Computed values

compound  space group  system  functional  result  measured
monoclinic Ag2AuSn4  C2/m  -  r²SCAN  energy above hull 71 meV/atom; cohesive energy 3.14 eV/atom; states at Fermi level 0.36 per eV per atom; unenhanced Sommerfeld coefficient 5.88 mJ/(mol K²); density 8.98 g/cm³; formation energy with spin-orbit coupling 0.028 eV/atom  -
NbWV2S5Te3  Pm  -  PBEsol+DMFT  electronic heat capacity coefficient γ 43.44 mJ/(mol K²)  -
cubic MgLa3O  Pm-3m  -  PBEsol  lowest optical phonon at the zone centre (negative if imaginary) 77.34 cm⁻¹; mean linear thermal expansion coefficient at 300 K 10.57 10⁻⁶/K; mean Grüneisen parameter at 300 K 1.256; heat capacity at constant pressure at 300 K 121.50 J/(mol K); entropy at 298.15 K 190.90 J/(mol K)  -
monoclinic Sc2Zr4Ga3N3  C2/c  -  r²SCAN  energy above hull 125 meV/atom; cohesive energy 5.78 eV/atom; states at Fermi level 0.25 per eV per atom; unenhanced Sommerfeld coefficient 7.1 mJ/(mol K²); density 6.10 g/cm³  -
hexagonal YMgGa  P-62m  -  r2SCAN, quasi-harmonic to first order, at constant pressure, with the electrons' part, if any  heat capacity at constant pressure at 300 K by r2SCAN 72.3 J/(mol K)  -
tetragonal Sc2PtGa2  P4/mbm  -  r²SCAN  energy above hull 40 meV/atom; cohesive energy 4.82 eV/atom; states at Fermi level 0.55 per eV per atom; unenhanced Sommerfeld coefficient 6.45 mJ/(mol K²); density 7.93 g/cm³; formation energy with spin-orbit coupling -0.932 eV/atom  -
SrTa2O6  P-31m  -  PBEsol  lowest optical phonon at the zone centre (negative if imaginary) 25.54 cm⁻¹; mean linear thermal expansion coefficient at 300 K 6.351 10⁻⁶/K; mean Grüneisen parameter at 300 K 0.754; heat capacity at constant pressure at 300 K 172.53 J/(mol K); entropy at 298.15 K 202.14 J/(mol K)  -
monoclinic SrY3Ir  P2_1/m  -  r²SCAN  energy above hull 86 meV/atom; cohesive energy 4.65 eV/atom; states at Fermi level 0.86 per eV per atom; unenhanced Sommerfeld coefficient 10.15 mJ/(mol K²); density 5.64 g/cm³; formation energy with spin-orbit coupling -0.386 eV/atom  -
rhombohedral CaSnN2  R-3m  -  r²SCAN  vibrational entropy (50 K) 3.2 J/(mol K); vibrational entropy (100 K) 16.0 J/(mol K); vibrational entropy (200 K) 48.4 J/(mol K); vibrational entropy (298 K) 77.2 J/(mol K); vibrational entropy (600 K) 138.4 J/(mol K); vibrational entropy (1000 K) 187.6 J/(mol K)  -
TiAs  P4/nmm  -  PBEsol+DMFT  electronic heat capacity coefficient γ 3.586 mJ/(mol K²)  -
tetragonal Mg2ZnGa9  P4/mmm  -  r²SCAN  energy above hull 100 meV/atom; cohesive energy 2.52 eV/atom; states at Fermi level 0.31 per eV per atom; unenhanced Sommerfeld coefficient 8.6 mJ/(mol K²); density 5.86 g/cm³  -
rhombohedral SnS2  R-3m  -  r2SCAN+rVV10  isochoric heat capacity (50 K) 15.9 J/(mol K); isochoric heat capacity (100 K) 37.8 J/(mol K); isochoric heat capacity (200 K) 60.6 J/(mol K); isochoric heat capacity (298 K) 67.8 J/(mol K); isochoric heat capacity (600 K) 72.9 J/(mol K); isochoric heat capacity (1000 K) 74.1 J/(mol K)  SnS2 (P-3m1): heat capacity = 70.1 J/(mol K) (298.15 K)
monoclinic Na2TiO3  C2/c  -  r²SCAN  isochoric heat capacity (50 K) 13.2 J/(mol K); isochoric heat capacity (100 K) 47.4 J/(mol K); isochoric heat capacity (200 K) 94.2 J/(mol K); isochoric heat capacity (298 K) 117.0 J/(mol K); isochoric heat capacity (600 K) 139.8 J/(mol K); isochoric heat capacity (1000 K) 145.8 J/(mol K)  Na2TiO3 (SOL-A): heat capacity = 31.36 cal/(mol K) (298 K)
tetragonal HfVGe  I4/mmm  -  r²SCAN  vibrational entropy (50 K) 6.6 J/(mol K); vibrational entropy (100 K) 26.7 J/(mol K); vibrational entropy (200 K) 64.2 J/(mol K); vibrational entropy (298 K) 90.9 J/(mol K); vibrational entropy (600 K) 141.0 J/(mol K); vibrational entropy (1000 K) 178.8 J/(mol K)  -
tetragonal TiTa2O6  P4_2/mnm  -  r²SCAN  energy above hull 24 meV/atom; cohesive energy 7.23 eV/atom; states at Fermi level 0.07 per eV per atom; unenhanced Sommerfeld coefficient 1.44 mJ/(mol K²); density 8.06 g/cm³; formation energy with spin-orbit coupling -3.040 eV/atom  -
tetragonal Sc2RuAg2  I4/mmm  -  r²SCAN  energy above hull 0.0 meV/atom; cohesive energy 4.47 eV/atom; states at Fermi level 0.49 per eV per atom; unenhanced Sommerfeld coefficient 5.75 mJ/(mol K²); density 7.62 g/cm³  -
tetragonal Mg2NiRh5B2  P4/mbm  -  r²SCAN  energy above hull 0.0 meV/atom; cohesive energy 5.26 eV/atom; states at Fermi level 0.37 per eV per atom; unenhanced Sommerfeld coefficient 8.8 mJ/(mol K²); density 8.58 g/cm³  -
ZnP  P-1  -  r²SCAN  isochoric heat capacity (50 K) 14.0 J/(mol K); isochoric heat capacity (100 K) 26.8 J/(mol K); isochoric heat capacity (200 K) 40.0 J/(mol K); isochoric heat capacity (298 K) 44.8 J/(mol K); isochoric heat capacity (600 K) 48.6 J/(mol K); isochoric heat capacity (1000 K) 49.4 J/(mol K)  -
orthorhombic La3Ni2Ge3  Cmcm  -  r²SCAN  energy above hull 16 meV/atom; cohesive energy 4.90 eV/atom; states at Fermi level 0.46 per eV per atom; unenhanced Sommerfeld coefficient 8.64 mJ/(mol K²); density 6.89 g/cm³  -
Y4SiTe3  Cmmm  -  r2SCAN+rVV10  energy above hull 9 meV/atom; cohesive energy 5.20 eV/atom; states at Fermi level 0.39 per eV per atom; unenhanced Sommerfeld coefficient 7.28 mJ/(mol K²); density 5.65 g/cm³; formation energy with spin-orbit coupling -1.484 eV/atom  -
B-phase VO2  -  -  r2SCAN, quasi-harmonic to first order, at constant pressure, with the electrons' part, if any  heat capacity at constant pressure at 300 K by r2SCAN 57.6 J/(mol K)  V2O4 (P21/c): heat capacity = 115.4 J/(mol K) (298.15 K)
hexagonal YPt2Zn3  P6/mmm  -  r2SCAN, harmonic, at constant volume  harmonic heat capacity at 298 K by r2SCAN 144.0 J/(mol K)  -
tetragonal LiNb8O10  I4_1/amd  -  r²SCAN  energy above hull 99 meV/atom; cohesive energy 6.58 eV/atom; states at Fermi level 0.40 per eV per atom; unenhanced Sommerfeld coefficient 18.1 mJ/(mol K²); density 6.43 g/cm³  -
Sc2US4  Cmcm  -  r²SCAN  energy above hull 18 meV/atom; cohesive energy 5.72 eV/atom; states at Fermi level 0.31 per eV per atom; unenhanced Sommerfeld coefficient 5.18 mJ/(mol K²); density 5.23 g/cm³; formation energy with spin-orbit coupling -2.086 eV/atom  -
tetragonal Hf3TaFe4  P4/mmm  -  PBEsol+DMFT  electronic heat capacity coefficient γ 25.832 mJ/(mol K²)  -
orthorhombic Fe2InB2  Cmmm  at the lattice parameters of Fe2AlB2  PBEsol+DMFT  electronic heat capacity coefficient γ 23.755 mJ/(mol K²)  -
tetragonal CuAuGa4  P4/mmm  -  r²SCAN  vibrational entropy (50 K) 33.0 J/(mol K); vibrational entropy (100 K) 91.2 J/(mol K); vibrational entropy (200 K) 177.6 J/(mol K); vibrational entropy (298 K) 234.0 J/(mol K); vibrational entropy (600 K) 336.6 J/(mol K); vibrational entropy (1000 K) 412.8 J/(mol K)  -
triclinic Li2C2N8·2H2O  P-1  -  r2SCAN+rVV10  isochoric heat capacity (50 K) 32 J/(mol K); isochoric heat capacity (100 K) 83 J/(mol K); isochoric heat capacity (200 K) 153 J/(mol K); isochoric heat capacity (298 K) 207 J/(mol K); isochoric heat capacity (600 K) 317 J/(mol K); isochoric heat capacity (1000 K) 378 J/(mol K)  -
Ti  P63/mmc  -  r²SCAN  energy above hull 68 meV/atom; cohesive energy 4.62 eV/atom; states at Fermi level 1.21 per eV per atom; unenhanced Sommerfeld coefficient 2.85 mJ/(mol K²); density 4.56 g/cm³  Ti (α (hcp), P63/mmc): cohesive energy = 4.85 eV per atom; Ti (α, A3, P63/mmc): Sommerfeld coefficient = 3.3 mJ/(mol K²); Ti (α, hexagonal, P63/mmc): density = 4.5 g/cm³
MgGaCrS4  Imma  -  r²SCAN  isochoric heat capacity (50 K) 24.5 J/(mol K); isochoric heat capacity (100 K) 76.3 J/(mol K); isochoric heat capacity (200 K) 134.4 J/(mol K); isochoric heat capacity (298 K) 154.0 J/(mol K); isochoric heat capacity (600 K) 169.4 J/(mol K); isochoric heat capacity (1000 K) 172.9 J/(mol K)  -
monoclinic YAg(CO3)2  C2/c  -  r²SCAN  isochoric heat capacity (50 K) 44 J/(mol K); isochoric heat capacity (100 K) 91 J/(mol K); isochoric heat capacity (200 K) 135 J/(mol K); isochoric heat capacity (298 K) 161 J/(mol K); isochoric heat capacity (600 K) 207 J/(mol K); isochoric heat capacity (1000 K) 230 J/(mol K)  -
monoclinic Ca3Ge3Si  C2/m  -  r²SCAN  energy above hull 86 meV/atom; cohesive energy 3.78 eV/atom; states at Fermi level 0.39 per eV per atom; unenhanced Sommerfeld coefficient 6.37 mJ/(mol K²); density 3.78 g/cm³  -